HfTi2CN2 [No. 164] / DFT (r2SCAN) / unit-cell volume: 63.06 Å³ / number of formula units Z: 1
CaNi2In2 [No. 139] / SevenNet-l3i5 (machine-learned potential) / unit-cell volume (Z = 2): 203.3 Å³ / volume per atom: 20.33 Å³
(NH4)2Cu(C2O4)2 [P21/c] / r²SCAN+rVV10 / unit-cell volume (46 atoms): 421.4 Å³
Cu2ZnSiTeS3 [No. 1] / HSE06+D3 / unit-cell volume (Z = 1): 154.7 Å³ / volume per atom: 19.34 Å³
glaserite-type Tl2MoO4 / r²SCAN+rVV10 / unit-cell volume (14 atoms): 266.0 Å³
Ti3Pt3Ge2Sn [No. 119] / DFT (PBEsol) / unit-cell volume (Z = 2): 324.0 Å³
Mg4InNbO8 [No. 82] / SevenNet-l3i5 (machine-learned potential) / unit-cell volume (28 atoms): 396.7 Å³ / volume per atom: 14.17 Å³
CsICl2 [No. 166] / PET-MAD-S 1.6 (machine-learned potential) / unit-cell volume (hexagonal axes): 433.5 Å³ / number of atoms in the cell: 12
Pb2SSe [No. 166] / DFT (PBE) / unit-cell volume (hexagonal axes, 12 atoms): 344.1 Å³
Zr2Ti3VO2 [No. 44] / r²SCAN+D3(BJ)+SOC / unit-cell volume (Z = 2): 226.2 Å³
MoPd2 [No. 139] / TM / unit-cell volume (6 atoms): 89.83 Å³
InF [Fm-3m] / DFT (r2SCAN) / unit-cell volume: 164.6 Å³ / number of formula units Z: 4
Fe2Co [No. 164] / EAM (force field) / unit-cell volume: 68.92 Å³ / number of formula units Z: 2
HfSeH2 [No. 160] / HSE12s / unit-cell volume (hexagonal axes): 139.9 Å³ / number of atoms in the cell: 12
FeMn [No. 123] / CHGNet 0.3.0 (machine-learned potential) / unit-cell volume: 21.09 Å³ / number of atoms in the cell: 2 / volume per atom: 10.55 Å³
NbTe2 [No. 194] / r²SCAN+rVV10 / unit-cell volume (12 atoms): 327.0 Å³